When triclinic C14H10Co2O10 (P-1) is calculated with r²SCAN+rVV10, the shortest H–C bond length is 1.09 Å, the shortest C–O bond length is 1.14 Å, the distance between nearest carbon atoms is 1.35 Å and the shortest Co–C bond length is 1.74 Å.
We ran r²SCAN on Hf4Ni3Pt (Pmm2) and found that its distance between nearest nickel atoms is 2.63 Å, its shortest Hf–Ni bond length is 2.65 Å and its shortest Hf–Pt bond length is 2.70 Å.